Computed values

* cubic RbBaYWO$_6$ in F$\bar{4}$3m, no. 216: HSE06 hybrid DFT calculated band gap 3.93 eV
* NaInS2 in I-42d: DFT (PBEsol) calculated band gap 1.95 eV; vs measured: NaInS2 (R-3m): band gap 2.3 eV
* trigonal Y$_2$ZrO$_3$ in P$\bar{3}$m1, no. 164: DFT (PBEsol) calculated band gap 0.00 eV
* tetragonal TaNbCo$_2$Si$_2$ in P$\bar{4}$m2, no. 115, +0.75% biaxial strain in the (001) plane: DD-r2SCANH+SOC (remark: doubtful: the step to a band edge, which was taken from another method's bands, may not hold here) calculated band gap 1.32 eV
* orthorhombic LaAuGa in Imm2, no. 44: r2SCAN meta-GGA calculated band gap 0.00 eV
* NbPd2Al in P63/mmc: DFT-LDA calculated band gap 0.00 eV
* CuGa$_{0.125}$B$_{0.875}$Se$_2$ in I$\bar{4}$2d, no. 122, random substitutional alloy: HSE06 hybrid DFT calculated band gap 2.44 eV
* GdTi0.25Cr0.75O3 in Pnma, random alloy: HSE06 hybrid DFT calculated band gap 2.14 eV
* orthorhombic Zr$_2$ScRh$_3$ in Immm, no. 71: DFT (PBEsol) calculated band gap 0.00 eV
* orthorhombic Ta$_3$Co$_4$Ge$_4$ in Immm, no. 71, on the lattice of Zr3Co4Ge4: DFT (PBEsol) calculated band gap 0.00 eV
* tetragonal Lu$_2$Pt$_5$Si$_2$ in P4/mmm, no. 123: HSEsol calculated band gap 0.00 eV
* orthorhombic PtSi, +3% biaxial strain in the (100) plane: HSE06 hybrid DFT calculated band gap 0.00 eV; vs measured: unstrained PtSi (B31, Pnma): band gap 0 eV (a metal, no gap)
* cubic LiAlC$_4$N$_4$ in P$\bar{4}$3m, no. 215: HSE06 hybrid DFT calculated band gap 7.67 eV
* Rb3Hg2F7 in Cmcm: HSE06 hybrid DFT calculated band gap 3.13 eV
* orthorhombic Ti$_3$WN$_6$ in Cmc2$_1$, no. 36: G0W0 with spin-orbit coupling calculated band gap 1.64 eV
* monoclinic CoInSi in P2$_1$/m, no. 11, +3% biaxial strain in the (010) plane, other dimensions held: HSE06 hybrid DFT calculated band gap 0.00 eV
* orthorhombic Tl$_2$Ag$_2$GeTe$_4$ in Ibam, no. 72: HSE06 hybrid DFT calculated band gap 0.31 eV
* tetragonal Ca$_2$IrPt$_3$Ga$_4$ in P$\bar{4}$m2, no. 115: r2SCAN meta-GGA calculated band gap 0.00 eV
* CuSeO4·H2O in P-1: HSE06 hybrid DFT calculated band gap 4.29 eV
* Y3InO in Pm-3m, on the lattice of Y3AlO: HISS calculated band gap 0.00 eV
* Gd2Re2C3 in C2/m: r2SCAN meta-GGA calculated band gap 0.00 eV
* tetragonal GdIr$_2$Ga$_2$ in I4/mmm, no. 139, +2% uniaxial strain along [001]: PBEsol+U calculated band gap 0.00 eV
* orthorhombic Sc$_2$MnRh$_3$ in Cmmm, no. 65, (100) surface, 8.7 Å film: HSE06 hybrid DFT calculated band gap 0.00 eV
* Mn4SiO4(TeO3)Cl2 in P21/m: HSE06 hybrid DFT calculated band gap 3.75 eV